r²SCAN+U predicts that Mo4WFe5Sr10O30 (P-1) (remark: the crystal is unstable) has an energy to give off O2 of 6.08 eV per molecule.